Simulation summary

We ran DFT-r2SCAN on AgPt2Se3 (P-3m1) and found that its rms displacement along one axis at 0 K (Ag) is 0.047 Å, its rms displacement along one axis at 0 K (Pt) is 0.032 Å and its rms displacement along one axis at 0 K (Se) is 0.040 Å.
When orthorhombic Ba2MoO5 (Pna21) is calculated with DFT-r2SCAN, the rms displacement along one axis at 0 K (Ba) is 0.038 Å, the rms displacement along one axis at 0 K (Mo) is 0.034 Å and the rms displacement along one axis at 0 K (O) is 0.063 Å.
When double perovskite Sr2InSbO6 is calculated with DFT-r2SCAN, the rms displacement along one axis at 0 K (Sr) is 0.041 Å, the rms displacement along one axis at 0 K (In) is 0.031 Å, the rms displacement along one axis at 0 K (Sb) is 0.028 Å and the rms displacement along one axis at 0 K (O) is 0.059 Å.
We ran r2SCAN+rVV10 on CsK4I5 (Immm) and found that its rms displacement along one axis at 0 K (Cs) is 0.052 Å, its rms displacement along one axis at 0 K (K) is 0.071 Å and its rms displacement along one axis at 0 K (I) is 0.054 Å.
We ran r2SCAN+U on hexagonal Zn2Mn3O8 (P63mc) and found that its rms displacement along one axis at 0 K (Zn) is 0.040 Å, its rms displacement along one axis at 0 K (Mn) is 0.035 Å and its rms displacement along one axis at 0 K (O) is 0.051 Å.
We ran DFT-r2SCAN on Nb2O3 (R-3) and found that its rms displacement along one axis at 0 K (Nb) is 0.030 Å and its rms displacement along one axis at 0 K (O) is 0.054 Å.
We ran DFT-r2SCAN on rhombohedral Ba2Mg17 (R-3m) and found that its rms displacement along one axis at 0 K (Ba) is 0.042 Å and its rms displacement along one axis at 0 K (Mg) is 0.067 Å.
We ran r2SCAN+U on Y2NiRuO6 (P21/c) and found that its rms displacement along one axis at 0 K (Y) is 0.036 Å, its rms displacement along one axis at 0 K (Ni) is 0.038 Å, its rms displacement along one axis at 0 K (Ru) is 0.030 Å and its rms displacement along one axis at 0 K (O) is 0.055 Å.
We ran r2SCAN+U on BaLaMnNbO6 (P1) and found that its rms displacement along one axis at 0 K (Ba) is 0.035 Å, its rms displacement along one axis at 0 K (La) is 0.037 Å, its rms displacement along one axis at 0 K (Mn) is 0.042 Å, its rms displacement along one axis at 0 K (Nb) is 0.032 Å and its rms displacement along one axis at 0 K (O) is 0.061 Å.
When monoclinic CuPdTeO6 (C2/c) is calculated with DFT-r2SCAN, the rms displacement along one axis at 0 K (Cu) is 0.043 Å, the rms displacement along one axis at 0 K (Pd) is 0.030 Å, the rms displacement along one axis at 0 K (Te) is 0.029 Å and the rms displacement along one axis at 0 K (O) is 0.053 Å.
When rhombohedral Ba3(AsO4)2 (R-3m) is calculated with DFT-r2SCAN, the rms displacement along one axis at 0 K (Ba) is 0.039 Å, the rms displacement along one axis at 0 K (As) is 0.036 Å and the rms displacement along one axis at 0 K (O) is 0.066 Å.
When monoclinic Ca3Zn2P4 (C2/m) is calculated with DFT-r2SCAN, the rms displacement along one axis at 0 K (Ca) is 0.052 Å, the rms displacement along one axis at 0 K (Zn) is 0.046 Å and the rms displacement along one axis at 0 K (P) is 0.052 Å.
When α-Sm2S3 is calculated with DFT-r2SCAN, the rms displacement along one axis at 0 K (Sm) is 0.035 Å and the rms displacement along one axis at 0 K (S) is 0.050 Å.
When wurtzstannite Cu2ZnGeS4 is calculated with DFT-r2SCAN, the rms displacement along one axis at 0 K (Cu) is 0.052 Å, the rms displacement along one axis at 0 K (Zn) is 0.048 Å, the rms displacement along one axis at 0 K (Ge) is 0.040 Å and the rms displacement along one axis at 0 K (S) is 0.049 Å.
We ran r2SCAN+U on tetragonal Ba2ZrVO6 (I4/mmm) and found that its rms displacement along one axis at 0 K (Ba) is 0.034 Å, its rms displacement along one axis at 0 K (Zr) is 0.032 Å, its rms displacement along one axis at 0 K (V) is 0.037 Å and its rms displacement along one axis at 0 K (O) is 0.058 Å.
We ran DFT-r2SCAN on K2CO3 (P21/c) and found that its rms displacement along one axis at 0 K (K) is 0.063 Å, its rms displacement along one axis at 0 K (C) is 0.057 Å and its rms displacement along one axis at 0 K (O) is 0.074 Å.
We ran DFT-r2SCAN on monoclinic Sr6Y2Al4O15 (C2) and found that its rms displacement along one axis at 0 K (Sr) is 0.043 Å, its rms displacement along one axis at 0 K (Y) is 0.034 Å, its rms displacement along one axis at 0 K (Al) is 0.042 Å and its rms displacement along one axis at 0 K (O) is 0.063 Å.
We ran DFT-r2SCAN on trigonal Sr3P6O6N8 (P-3) and found that its rms displacement along one axis at 0 K (Sr) is 0.044 Å, its rms displacement along one axis at 0 K (P) is 0.038 Å, its rms displacement along one axis at 0 K (O) is 0.057 Å and its rms displacement along one axis at 0 K (N) is 0.053 Å.
When tetragonal MgCdZn2Te4 (I-42m) is calculated with r2SCAN+rVV10, the rms displacement along one axis at 0 K (Mg) is 0.062 Å, the rms displacement along one axis at 0 K (Cd) is 0.047 Å, the rms displacement along one axis at 0 K (Zn) is 0.051 Å and the rms displacement along one axis at 0 K (Te) is 0.041 Å.
When hexagonal YPt4In4 (P63/mmc) is calculated with DFT-r2SCAN, the rms displacement along one axis at 0 K (Y) is 0.037 Å, the rms displacement along one axis at 0 K (Pt) is 0.033 Å and the rms displacement along one axis at 0 K (In) is 0.037 Å.
We ran r2SCAN+U on rhombohedral Ca3NiTiO6 (R-3c) and found that its rms displacement along one axis at 0 K (Ca) is 0.047 Å, its rms displacement along one axis at 0 K (Ni) is 0.045 Å, its rms displacement along one axis at 0 K (Ti) is 0.039 Å and its rms displacement along one axis at 0 K (O) is 0.059 Å.
We ran r2SCAN+rVV10 on YB (Cmcm) and found that its rms displacement along one axis at 0 K (Y) is 0.039 Å and its rms displacement along one axis at 0 K (B) is 0.059 Å.
We ran DFT-r2SCAN on GdCuOSe (P4/nmm) and found that its rms displacement along one axis at 0 K (Gd) is 0.032 Å, its rms displacement along one axis at 0 K (Cu) is 0.058 Å, its rms displacement along one axis at 0 K (O) is 0.054 Å and its rms displacement along one axis at 0 K (Se) is 0.043 Å.
We ran DFT-r2SCAN on tetragonal ScSnNbO6 (P42nm) and found that its rms displacement along one axis at 0 K (Sc) is 0.042 Å, its rms displacement along one axis at 0 K (Sn) is 0.030 Å, its rms displacement along one axis at 0 K (Nb) is 0.033 Å and its rms displacement along one axis at 0 K (O) is 0.054 Å.